Task: estimate the r²SCAN with HSE06 band edges result for MoSc on alumina (remark: a learned potential made the glass; doubtful).
Answer: p-type Schottky barrier height 4.824 eV

Task: estimate the DD-RSH-CAM result for Mg on Ga's site in Ga4As3P (P-43m).
Answer: (−/0) CTL above the VBM 0.04 eV and (−/0) CTL below the CBM 1.78 eV

Q: What does r²SCAN give for tetragonal MgAg2Bi (P4/mmm, No. 123)?
A: The Re(ε) at 633 nm is -7.2 and the imaginary dielectric function ε2(633 nm) is 44.

Q: What does r²SCAN give for tetragonal HoBi2O4I (P4/mmm, No. 123) (at a temperature of 600 K)?
A: The median group speed of heat-carrying modes in the direction of poorest heat conduction is 1.5 km s⁻¹ and the median relaxation time of heat-carrying phonons along the lowest-κ direction is 21 ps.

Q: What does r²SCAN give for orthorhombic Ca3Ag6Sn5 (Immm, No. 71)?
A: The Re(ε) at 633 nm is -0.49 and the imaginary dielectric function ε2(633 nm) is 22.

Q: What does r²SCAN give for La4Pd3Ge (Pmm2)?
A: The Re(ε) at 633 nm is -1.8 and the imaginary dielectric function ε2(633 nm) is 16.

Q: What does r²SCAN give for FeB4 on 4H-SiC(0001)?
A: The interface energy per unit area is 2.04 J/m^2.

Task: estimate the r²SCAN result for BiGa2Al(BO3)4 (C2).
Answer: C44 61.4 GPa, C55 99.9 GPa, C66 93.3 GPa, C15 -30.2 GPa, C25 -44.4 GPa and C35 -38.8 GPa

Task: estimate the r²SCAN+rVV10 result for monoclinic C18H4N2O4 (P21/c, No. 14).
Answer: atomic volume 11 Å^3/atom

Task: estimate the r²SCAN+rVV10 result for tetragonal Zr3Te(110)/cubic boron phosphide (110) (remark: this method failed a lab check: work of separation).
Answer: W_sep 3.62 J/m^2

Q: What does r²SCAN give for the point defect Mg_i in orthorhombic Hf2B3 (Cmcm, No. 63) (remark: with one B atom pushed out of its site)?
A: The insertion voltage for a single Mg atom is -3.16 V and the relaxation volume Ω_rel of an interstitial magnesium atom is 25.2 Å^3.

Q: What does r²SCAN+rVV10 give for C12H6N2S3 (P-1)?
A: The per-atom electron population of the occupied C(2p) states is 2.7, the carbon 2p band centre (filled states only, valence band top at zero) is -5.33 eV, the per-atom electron population of the occupied H(1s) states is 0.7, the hydrogen 1s band centre (filled states only, valence band top at zero) is -6.37 eV, the per-atom electron population of the occupied N(2p) states is 3.5 and the nitrogen 2p band centre (filled states only, valence band top at zero) is -4.35 eV.

Q: What does r²SCAN with HSE06 band edges give for K on Ba's site in Ba3(BO3)As (P63/mmc) (site 4f at 1/3 2/3 0.6) (remark: further charges may be stable)?
A: The unpaired-spin count for q = 0 is 1 and the unpaired-spin count for q = -1 is 0.00.

Q: What does r²SCAN+rVV10 give for YInS3 (Ama2)?
A: The mean net atomic charge of Y from Bader analysis is 2.06 e, the mean net atomic charge of In from Bader analysis is 1.34 e and the mean net atomic charge of S from Bader analysis is -1.13 e.

Q: What does r²SCAN with HSE06 band edges give for the point defect F_i in rhombohedral barium hexafluorostannate (BaSnF6) (R-3, No. 148) (Δμ at the growth limit of lowest defect ΔHf)?
A: The energy of formation for net charge +1 with the electron chemical potential at the VBM is 0.68 eV, the energy of formation for net charge 0 with the electron chemical potential at the VBM is 2.38 eV and the energy of formation for net charge -1 with the electron chemical potential at the VBM is 5.27 eV.

Task: estimate the LDA result for a neutral O interstitial in Al (Fm-3m) (27-atom cell, from the pure elements) (remark: doubtful: it includes the strain energy of another functional's geometry).
Answer: E_form -4.1 eV